GGA-PBEsol gives Zn$_{4}$IrCr [C2/m] (remark: not the ground state) a cell volume of 161.2 Å³, a number of formula units Z of 2 and a volume per atom of 13.43 Å³. GGA-PBEsol gives GaCo$_{2}$Y$_{2}$ [C2/c] a cell volume (20 atoms) of 352.8 Å³ and a volume per atom of 17.64 Å³. rev-vdW-DF2 predicts that YLuO3 [Pnma] has a cell volume (20 atoms) of 269.8 Å³. r2SCAN meta-GGA predicts that CuNbSi [P4/nmm] has a cell volume (Z = 2) of 83.46 Å³ and a volume per atom of 13.91 Å³. r2SCAN meta-GGA gives Ba2AuCu [P4/mmm] a cell volume (4 atoms) of 124.3 Å³. DFT-LDA gives Hg$_{6}$CdSe$_{5}$Te$_{2}$ [R3m] a cell volume (hexagonal axes, 42 atoms) of 1246 Å³. rev-vdW-DF2 gives AlB$_{5}$N$_{4}$P$_{2}$ [Amm2] a cell volume of 285.0 Å³ and a number of formula units Z of 2. GGA-PBE predicts that antifluorite Rb2Se [Fm-3m] has a cell volume of 531.9 Å³ and a number of formula units Z of 4.